[r2SCAN+rVV10] CaYSbTe (space group P4/mmm): magnetic moment = 0.00 μB/formula unit
[r²SCAN] triclinic Ca2HgTeO6 (space group P-1): total spin moment per formula unit = 0.00 μB
[MS2] cubic Fe3Ge (space group Pm-3m): net magnetic moment = 6.49 μB/formula unit
[r2SCAN0] beta-MgMoO4 (space group C2/m): net moment = 0.00 μB per formula unit
[r2SCANh] Ca9Y2O12 (space group C2/m): magnetic moment per formula unit = 0.00 μB
[HSEsol] tetragonal LiPN2 (space group I-42d): magnetic moment = 0.00 μB per formula unit
[r2SCAN+rVV10] Tl2PoO3 (space group Pnma): magnetic moment = 0.00 μB per formula unit
[r2SCAN+U] triclinic Zn3VO5 (space group P-1): total spin moment = 0.00 μB per formula unit
[r²SCAN] orthorhombic Pt3AuO6 (space group Cmmm): net moment per formula unit = 0.83 μB
[r2SCAN+rVV10] (BrOF2)(PF6) (space group Pna21): total spin moment = 0.00 μB per formula unit
[r2SCAN+rVV10] triclinic C11H6ClMnO4S (space group P-1): net moment = 0.00 μB per formula unit
[r²SCAN] tetragonal K2Na5O2Cl3 (space group I4/mmm): total spin moment = 0.00 μB/formula unit
[r²SCAN] YTiSb (space group I4/mmm): total spin moment per formula unit = 0.00 μB
[TM] cubic MnIrCo4 (space group F-43m) (remark: another spin order may be lower): magnetic moment per formula unit = 11.48 μB
[HSE06] tetragonal LaNiO3 (space group P4/mbm): total magnetic moment = 1.0 μB/formula unit
[PBE+U] orthorhombic Gd3Hg6Ge5 (space group Pmmn) (remark: another spin order may be lower): magnetic moment per formula unit = 7.3 μB
[r²SCAN] hexagonal CdMoN2 (space group P63/mmc): net magnetic moment = 0.00 μB/formula unit
[r²SCAN] IrGe2 (space group Fm-3m): magnetic moment = 0.00 μB per formula unit
[r2SCAN+rVV10] Y2TiNiO6 (space group P21/c) (remark: other calculations of this phase find no net moment): total magnetic moment = 2.0 μB/formula unit
[r²SCAN] K2AgCoF6 (space group Fm-3m) (remark: other calculations of this phase find no net moment): magnetic moment per formula unit = 3.23 μB
[r²SCAN] orthorhombic Y3Ru2Ge3 (space group Cmcm): magnetic moment = 0.00 μB per formula unit
[r²SCAN] orthorhombic LaAuTe (space group Pnma): net magnetic moment = 0.00 μB/formula unit
[LDA] tetragonal Fe2IrAl3 (space group P4/mmm) (remark: other calculations of this phase find no net moment): net moment = 1.17 μB/formula unit
[r²SCAN] hexagonal YCo4Ni (space group P63/mmc): total magnetic moment per formula unit = 6.70 μB
[r²SCAN] hexagonal V4AuSnC2 (space group P-6m2): net moment per formula unit = 0.00 μB
[r²SCAN] hexagonal U3CrSb5 (space group P63/mcm): net magnetic moment = 10.99 μB per formula unit
[r2SCAN+rVV10] Rb3Sr2Pd6Ge6 (space group I4/mmm): net magnetic moment per formula unit = 0.00 μB
[PBE] orthorhombic GdCrO3: net moment = 0.00 μB/formula unit
[r²SCAN] monoclinic Fe8Co2Ga (space group C2/m): net magnetic moment per formula unit = 24.92 μB
[r²SCAN] B2 LuMg (space group Pm-3m): net moment = 0.00 μB/formula unit
[HSEsol] Mg7RuBe8Si16P32 (space group P1): magnetic moment = 0.00 μB/formula unit
[r2SCAN+rVV10] monoclinic Cu2MnHfS4 (space group C2/c): net magnetic moment per formula unit = 0.00 μB